Calculated properties

Mg3GeO (Pm-3m) by r²SCAN+D3(BJ) -> volume of the unit cell (5 atoms) 72.25 Å³
Pt2MnAl (Fm-3m) by DFT (r2SCAN) -> unit cell volume 234.6 Å³, number of formula units Z 4
ScGe2TaO6 (Amm2) by DFT (r2SCAN) -> volume of the unit cell (Z = 2) 268.9 Å³
Lu2MnO2I4 (P-4m2) by r²SCAN+rVV10 -> volume of the unit cell (9 atoms) 241.7 Å³, volume per atom 26.85 Å³